Ca3MgO12 [C2, monoclinic] by HSE → unit cell volume 367.7 Å³, number of formula units Z 2
Cr4GaSe8 [F-43m, cubic] by r²SCAN → unit cell volume (Z = 4) 1129 Å³
TiGeO4 [F-43m] by LAK → unit cell volume 559.7 Å³, number of formula units Z 4
ScGaAl2N4 [Pm] by GGA-PBE → unit cell volume 94.74 Å³, number of formula units Z 1, volume per atom 11.84 Å³